Crystal & Space group & Theory & Result \\
\hline
orthorhombic Cd$_2$SeS & Cmmm & GGA-PBEsol & cell volume (16 atoms) 444.0 Å³ \\
ScB2 & Cmmm & GGA-PBEsol & cell volume 58.95 Å³; number of atoms in the cell 6; volume per atom 9.825 Å³ \\
monoclinic Ir$_8$Pt & C2/m & r²SCAN & cell volume 257.7 Å³; number of atoms in the cell 18; volume per atom 14.32 Å³ \\
tetragonal NaLaThRuAsO$_2$Te & P4/nmm & r²SCAN & cell volume (Z = 2) 322.4 Å³ \\